DFT results

DFT-PBE run on Sr2ZrNbO6 in No. 123 finished: unit cell volume = 139.7 Å³, number of atoms in the cell = 10, volume per atom = 13.97 Å³